LDA gives cubic CsCdBr₃ a volume of the conventional unit cell (Z = 1) of 156.1 Å³.
GGA-PBEsol predicts that Zn₆SeS₅ (space group P31m) has a unit cell volume (12 atoms) of 237.0 Å³.